First-principles data

formula  symmetry  functional  phonon contribution to the Helmholtz free energy (T = 50 K) [meV atom⁻¹]  phonon contribution to the Helmholtz free energy (T = 100 K) [meV atom⁻¹]  phonon contribution to the Helmholtz free energy (T = 200 K) [meV atom⁻¹]  phonon contribution to the Helmholtz free energy (T = 298 K) [meV atom⁻¹]  phonon contribution to the Helmholtz free energy (T = 600 K) [meV atom⁻¹]  phonon contribution to the Helmholtz free energy (T = 1000 K) [meV atom⁻¹]
Sc2V2O7  P-1  r²SCAN+U  70  69  62  47  -33  -194